Simulation summary

GGA-PBEsol predicts that gallium mononitride (GaN) has a volume of the unit cell (4 atoms) of 46.08 Å³.

PET-MAD-S 1.6 (machine-learned potential) predicts that CsSnH [P21/m] has a volume of the unit cell of 205.6 Å³ and a number of atoms in the cell of 6.

WC predicts that rock-salt tantalum(IV) carbide has a cell volume V of 88.11 Å³, a number of formula units Z of 4 and a volume per atom of 11.01 Å³.

r2SCAN+rVV10 gives K2Cd2PuTe4 [C2/m] a conventional cell volume (18 atoms) of 617.6 Å³.

r2SCAN+U predicts that tetragonal Tl2Ra2Cu2HgO8 [I4mm, No. 107] has a cell volume V of 453.3 Å³ and a number of formula units Z of 2.

r²SCAN gives Ba3Sr2Nb4O15 [P3m1] a conventional cell volume of 335.8 Å³ and a number of formula units Z of 1.

r²SCAN predicts that tetragonal LiBiPd2O4 [P4/nmm, No. 129] has a cell volume (16 atoms) of 208.2 Å³ and a volume per atom of 13.01 Å³.

GGA-PBEsol gives tetragonal NaLaSn2O6 [P4/mmm, No. 123] a unit cell volume of 132.1 Å³, a number of formula units Z of 1 and a volume per atom of 13.21 Å³.